Simulation summary

We ran r2SCAN on Cd3ZnS3Te (space group P3m1) and found that its volume of the unit cell (8 atoms) is 208.9 Å³.
We ran PBEsol on PdPtGe2 (space group Pmn21) and found that its conventional cell volume is 128.1 Å³ and its number of atoms in the cell is 8.
We ran r2SCAN on La2Ir3AuSi4 (space group P-4m2) and found that its volume of the unit cell (10 atoms) is 181.4 Å³ and its volume per atom is 18.14 Å³.
When GdNiAl2 (space group Cmcm) is calculated with r2SCAN, the cell volume is 288.3 Å³ and the number of atoms in the cell is 16.
We ran r2SCAN+rVV10 on wurtzite InN (space group P63mc) and found that its unit cell volume is 62.09 Å³ and its number of formula units Z is 2.
We ran PBEsol on HgPbTe2 (space group P-4m2) and found that its unit cell volume is 161.4 Å³ and its number of formula units Z is 1.
When HgCdCl4 (space group C2/m) is calculated with BLYP+D3, the unit cell volume is 300.0 Å³ and the number of atoms in the cell is 12.
When Al4Ag3Zn5 (space group Cm) is calculated with LDA, the volume of the unit cell (24 atoms) is 353.0 Å³.
We ran r2SCAN+SOC on Ba2F5 (space group Ibam) and found that its conventional cell volume is 471.3 Å³ and its number of formula units Z is 4.
When GaCdPS (space group R3m) is calculated with HSE06, the conventional cell volume (hexagonal axes, Z = 3) is 271.6 Å³ and the volume per atom is 22.63 Å³.
We ran r2SCAN+U on Ca(VO)2(PO4)2 (space group Fdd2) and found that its unit-cell volume is 1331 Å³, its number of atoms in the cell is 120 and its volume per atom is 11.09 Å³.
We ran HSE06 on In2PtPd3Ca4 (space group P1) and found that its unit cell volume is 232.1 Å³ and its number of atoms in the cell is 10.